Calculated properties

wurtzite-derived Mg2SbN3 in Cmc21, holes | HSE06 + spin-orbit coupling | thermopower at 900 K for a doping level of 1e+18 cm⁻³: 758 μV/K | thermopower at 900 K for a doping level of 1e+19 cm⁻³: 560 μV/K | thermopower at 900 K for a doping level of 1e+20 cm⁻³: 365 μV/K | thermopower at 900 K for a doping level of 1e+21 cm⁻³: 195 μV/K
Ca2 Sb2 Zn1 in Cmc2₁, n-type carriers | HSE06 + spin-orbit coupling | thermopower at 900 K for a doping level of 1e+18 cm⁻³: -178 μV/K | thermopower at 900 K for a doping level of 1e+19 cm⁻³: -312 μV/K | thermopower at 900 K for a doping level of 1e+20 cm⁻³: -150 μV/K
hibonite (calcium hexaaluminate), n-type carriers | r2SCAN + spin-orbit coupling | thermopower at 900 K for a doping level of 1e+18 cm⁻³: -539 μV/K | thermopower at 900 K for a doping level of 1e+19 cm⁻³: -342 μV/K | thermopower at 900 K for a doping level of 1e+20 cm⁻³: -156 μV/K
Rb2AgVS4 in Fddd, electrons | r2SCAN + spin-orbit coupling (remark: The undoped crystal's own electrons and holes change the coefficient by 10 μV/K or more up to 10¹⁸ per cm³ at 900 K, and the second set's often at heavier doping and lower temperature too. Those values hang on the gap, and on giving electrons and holes the same relaxation time. r2SCAN usually makes a gap too narrow; The electrons are so heavy that they may hop rather than move in bands, which the calculation assumes) | thermopower at 900 K for a doping level of 1e+18 cm⁻³: -797 μV/K | thermopower at 900 K for a doping level of 1e+19 cm⁻³: -636 μV/K | thermopower at 900 K for a doping level of 1e+20 cm⁻³: -438 μV/K | thermopower at 900 K for a doping level of 1e+21 cm⁻³: -241 μV/K
Mg4HgS5 in R3m, electrons | HSE06 + spin-orbit coupling | thermopower at 900 K for a doping level of 1e+18 cm⁻³: -478 μV/K | thermopower at 900 K for a doping level of 1e+19 cm⁻³: -282 μV/K | thermopower at 900 K for a doping level of 1e+20 cm⁻³: -105 μV/K
ordered W₀.₅Mo₀.₅Se₂ in P3̄m1, holes | HSE06 + spin-orbit coupling | thermopower at 900 K for a doping level of 1e+18 cm⁻³: 624 μV/K | thermopower at 900 K for a doping level of 1e+19 cm⁻³: 432 μV/K | thermopower at 900 K for a doping level of 1e+20 cm⁻³: 237 μV/K | thermopower at 900 K for a doping level of 1e+21 cm⁻³: 89 μV/K
Mg1 O9 Zr4 in C2/m, n-type carriers | HSE06 + spin-orbit coupling | thermopower at 900 K for a doping level of 1e+18 cm⁻³: -697 μV/K | thermopower at 900 K for a doping level of 1e+19 cm⁻³: -499 μV/K | thermopower at 900 K for a doping level of 1e+20 cm⁻³: -300 μV/K | thermopower at 900 K for a doping level of 1e+21 cm⁻³: -99 μV/K
O8 Sr1 Ti1 V2 in C2/m, holes | r2SCAN + spin-orbit coupling | thermopower at 900 K for a doping level of 1e+18 cm⁻³: 774 μV/K | thermopower at 900 K for a doping level of 1e+19 cm⁻³: 575 μV/K | thermopower at 900 K for a doping level of 1e+20 cm⁻³: 378 μV/K | thermopower at 900 K for a doping level of 1e+21 cm⁻³: 187 μV/K
Nb1 O8 Sc1 Si2 in I4̄m2, n-type carriers | r2SCAN + spin-orbit coupling | thermopower at 900 K for a doping level of 1e+18 cm⁻³: -814 μV/K | thermopower at 900 K for a doping level of 1e+19 cm⁻³: -615 μV/K | thermopower at 900 K for a doping level of 1e+20 cm⁻³: -417 μV/K | thermopower at 900 K for a doping level of 1e+21 cm⁻³: -218 μV/K
Ge1 In2 Te4 in I4̄2m, n-type carriers | HSE06 + spin-orbit coupling | thermopower at 900 K for a doping level of 1e+18 cm⁻³: -82 μV/K | thermopower at 900 K for a doping level of 1e+19 cm⁻³: -143 μV/K | thermopower at 900 K for a doping level of 1e+20 cm⁻³: -180 μV/K | thermopower at 900 K for a doping level of 1e+21 cm⁻³: -64 μV/K
F3 Sn1 in Fm3̄m, n-type carriers | HSE06 + spin-orbit coupling | thermopower at 900 K for a doping level of 1e+18 cm⁻³: -669 μV/K | thermopower at 900 K for a doping level of 1e+19 cm⁻³: -471 μV/K | thermopower at 900 K for a doping level of 1e+20 cm⁻³: -276 μV/K | thermopower at 900 K for a doping level of 1e+21 cm⁻³: -107 μV/K
Al4 Ba1 O7 in C2/c, holes | HSE06 + spin-orbit coupling | thermopower at 900 K for a doping level of 1e+18 cm⁻³: 727 μV/K | thermopower at 900 K for a doping level of 1e+19 cm⁻³: 529 μV/K | thermopower at 900 K for a doping level of 1e+20 cm⁻³: 329 μV/K | thermopower at 900 K for a doping level of 1e+21 cm⁻³: 118 μV/K
kalsilite (KAlSiO₄) in P6₃, n-type carriers | HSE06 + spin-orbit coupling | thermopower at 900 K for a doping level of 1e+18 cm⁻³: -546 μV/K | thermopower at 900 K for a doping level of 1e+19 cm⁻³: -349 μV/K | thermopower at 900 K for a doping level of 1e+20 cm⁻³: -165 μV/K
CaO2 in Pna21, holes | r2SCAN + spin-orbit coupling (remark: The holes are so heavy that they may hop rather than move in bands, which the calculation assumes) | thermopower at 900 K for a doping level of 1e+18 cm⁻³: 900 μV/K | thermopower at 900 K for a doping level of 1e+19 cm⁻³: 701 μV/K | thermopower at 900 K for a doping level of 1e+20 cm⁻³: 503 μV/K | thermopower at 900 K for a doping level of 1e+21 cm⁻³: 305 μV/K
Ba2MgC6O6N6 in R-3, electrons | r2SCAN + spin-orbit coupling | thermopower at 900 K for a doping level of 1e+18 cm⁻³: -784 μV/K | thermopower at 900 K for a doping level of 1e+19 cm⁻³: -585 μV/K | thermopower at 900 K for a doping level of 1e+20 cm⁻³: -387 μV/K | thermopower at 900 K for a doping level of 1e+21 cm⁻³: -191 μV/K
Cu2SiS3 in Imm2, electrons | r2SCAN + spin-orbit coupling (remark: The undoped crystal's own electrons and holes change the coefficient by 10 μV/K or more up to 10¹⁹ per cm³ at 600 K and up to 10²⁰ at 900 K, and the second set's often at heavier doping and lower temperature too. Those values hang on the gap, and on giving electrons and holes the same relaxation time. r2SCAN usually makes a gap too narrow. HSE06 gives these bands a gap of 1.14 eV) | thermopower at 900 K for a doping level of 1e+18 cm⁻³: -156 μV/K | thermopower at 900 K for a doping level of 1e+19 cm⁻³: -212 μV/K | thermopower at 900 K for a doping level of 1e+20 cm⁻³: -251 μV/K | thermopower at 900 K for a doping level of 1e+21 cm⁻³: -105 μV/K
tetragonal lead titanate in P4mm, holes | r2SCAN + spin-orbit coupling | thermopower at 900 K for a doping level of 1e+18 cm⁻³: 636 μV/K | thermopower at 900 K for a doping level of 1e+19 cm⁻³: 438 μV/K | thermopower at 900 K for a doping level of 1e+20 cm⁻³: 245 μV/K | thermopower at 900 K for a doping level of 1e+21 cm⁻³: 94 μV/K
calcium monophosphide in P6̄2m, n-type carriers | HSE06 + spin-orbit coupling | thermopower at 900 K for a doping level of 1e+18 cm⁻³: -632 μV/K | thermopower at 900 K for a doping level of 1e+19 cm⁻³: -485 μV/K | thermopower at 900 K for a doping level of 1e+20 cm⁻³: -297 μV/K | thermopower at 900 K for a doping level of 1e+21 cm⁻³: -143 μV/K
tetragonal Rb₂KScF₆, n-type carriers | HSE06 + spin-orbit coupling | thermopower at 900 K for a doping level of 1e+18 cm⁻³: -578 μV/K | thermopower at 900 K for a doping level of 1e+19 cm⁻³: -382 μV/K | thermopower at 900 K for a doping level of 1e+20 cm⁻³: -203 μV/K
Fe4 P12 Th1 in Im3̄, n-type carriers | r2SCAN + spin-orbit coupling (remark: The undoped crystal's own electrons and holes change the coefficient by 10 μV/K or more up to 10¹⁸ per cm³ at 600 K and up to 10¹⁹ at 900 K, and the second set's often at heavier doping and lower temperature too. Those values, of which some even have their sign reversed, hang on the gap, and on giving electrons and holes the same relaxation time. r2SCAN usually makes a gap too narrow. HSE06 gives these bands a gap of 1.05 eV) | thermopower at 900 K for a doping level of 1e+18 cm⁻³: 92 μV/K | thermopower at 900 K for a doping level of 1e+19 cm⁻³: -524 μV/K | thermopower at 900 K for a doping level of 1e+20 cm⁻³: -412 μV/K | thermopower at 900 K for a doping level of 1e+21 cm⁻³: -216 μV/K
Ge2 Mg1 Tb2 in P4/mbm, n-type carriers | HSE06 hybrid DFT | thermopower at 900 K for a doping level of 1e+18 cm⁻³: 5 μV/K | thermopower at 900 K for a doping level of 1e+19 cm⁻³: 5 μV/K | thermopower at 900 K for a doping level of 1e+20 cm⁻³: 5 μV/K | thermopower at 900 K for a doping level of 1e+21 cm⁻³: 5 μV/K
Sr2Ta2O7 in Cmcm, electrons | r2SCAN + spin-orbit coupling | thermopower at 900 K for a doping level of 1e+18 cm⁻³: -651 μV/K | thermopower at 900 K for a doping level of 1e+19 cm⁻³: -453 μV/K | thermopower at 900 K for a doping level of 1e+20 cm⁻³: -261 μV/K | thermopower at 900 K for a doping level of 1e+21 cm⁻³: -117 μV/K
Cd2 Ge1 P4 in Pnma, n-type carriers | HSE06 + spin-orbit coupling | thermopower at 900 K for a doping level of 1e+18 cm⁻³: -645 μV/K | thermopower at 900 K for a doping level of 1e+19 cm⁻³: -449 μV/K | thermopower at 900 K for a doping level of 1e+20 cm⁻³: -254 μV/K | thermopower at 900 K for a doping level of 1e+21 cm⁻³: -83 μV/K
arsenopyrite-type RuSbTe, n-type carriers | HSE06 + spin-orbit coupling | thermopower at 900 K for a doping level of 1e+18 cm⁻³: -356 μV/K | thermopower at 900 K for a doping level of 1e+19 cm⁻³: -594 μV/K | thermopower at 900 K for a doping level of 1e+20 cm⁻³: -404 μV/K | thermopower at 900 K for a doping level of 1e+21 cm⁻³: -207 μV/K